DFT results

Zn₂Pt₉Sb (space group P4/mmm, no. 123) / LDA / net moment 0.00 μB per formula unit
Fe₂ClF₅ (space group I4₁md, no. 109) / r²SCAN+U / total magnetic moment per formula unit 0.00 μB
PtZr₃C (space group Cmcm, no. 63) / HSE06 / magnetic moment 0.00 μB/formula unit
Rb₂Te₅ (space group C2/m, no. 12) / r²SCAN+rVV10 / net moment per formula unit 0.00 μB
Fe₂C (space group I4/mcm, no. 140) / r2SCAN (remark: another spin order may be lower) / total spin moment 4.45 μB per formula unit
In₂BiRbO₆ (space group R3̄, no. 148) / r2SCAN / magnetic moment 0.00 μB per formula unit
Rb4Ni7Sn2 (space group R-3m) / PBE / net magnetic moment per formula unit 0.00 μB
Sc₂B₄O₉ (space group C2, no. 5) / r2SCAN / total spin moment 0.00 μB per formula unit
AlTi₄Si₇ (space group I4̄m2, no. 119) / r2SCAN / magnetic moment per formula unit 0.00 μB
hexagonal MnYO₃ (space group P6₃cm, no. 185) / r2SCAN (remark: the magnetic order is undecided) / total spin moment 1.33 μB per formula unit
GaRu₂Mn (space group R3̄m, no. 166) / r2SCAN / net magnetic moment per formula unit 0.00 μB
NiPt₄Ag₅ (space group Pmmm, no. 47) / r²SCAN+rVV10 (remark: another spin order may be lower) / magnetic moment per formula unit 0.97 μB
V₂RbCsF₆ (space group P6̄m2, no. 187) / r2SCAN / total magnetic moment 0.00 μB/formula unit
HgSrGe (space group P6₃mc, no. 186) / r2SCAN / magnetic moment 0.00 μB/formula unit
Cr₂VGe₂ (space group Pbcm, no. 57) / r2SCAN / magnetic moment per formula unit 0.00 μB
Zr₁₁Hg₄N₁₀ (space group C2/m, no. 12) / r2SCAN / magnetic moment 0.00 μB/formula unit
WMn2Zn (space group P4/mmm) / LDA (remark: another spin order may be lower) / total magnetic moment 1.62 μB per formula unit
Fe₃Na₂O₅ (space group P1, no. 1) / r²SCAN+U / net moment per formula unit 10.0 μB
Mg₂RaSb₂O₈ (space group R3̄, no. 148) / r2SCAN / magnetic moment per formula unit 0.00 μB
SnSr₄Se₂S₃ (space group R3̄m, no. 166) / r2SCAN / total spin moment 0.00 μB per formula unit
SrI₂ (space group Pbcn, no. 60) / vdW-DF3-opt2 / total spin moment 0.00 μB/formula unit
NiPt₃Fe₄ (space group Pmmm, no. 47) / PBEsol (remark: another spin order may be lower) / magnetic moment 12.90 μB per formula unit
EuLiB₃S₆ (space group Cc, no. 9) / r2SCAN / total magnetic moment per formula unit 7.00 μB
MnFePdNi5 (space group P4/mmm) / WC (remark: doubtful; another spin order may be lower) / net moment 9.69 μB per formula unit
CaLiGe₂ (space group Pnma, no. 62) / r2SCAN / net moment 0.00 μB/formula unit
Zn₄Ir₂La (space group I4/mmm, no. 139) / r2SCAN / total magnetic moment 0.00 μB/formula unit
Co₄C (space group Pm3̄m, no. 221) / LDA / total magnetic moment 4.32 μB per formula unit
rhodonite (MnSiO3) (space group P-1) / r²SCAN+U (remark: the magnetic order is undecided) / net magnetic moment 1.0 μB/formula unit
SrLiBS₃ (space group Pnma, no. 62) / r2SCAN / net moment 0.00 μB per formula unit
Re₂EuB₆ (space group Immm, no. 71) / PBE / net magnetic moment 6.37 μB/formula unit
AlNiTa (space group F4̄3m, no. 216) / r2SCAN / total magnetic moment 0.00 μB/formula unit
MoNTe (space group P4/nmm, no. 129) / r²SCAN+rVV10 / total magnetic moment 0.00 μB/formula unit